Computed values

Sr3Ga3Al2 (Cmcm) | r²SCAN | average Bader charge of Sr: 1.28 e | average Bader charge of Ga: -1.40 e | average Bader charge of Al: 0.17 e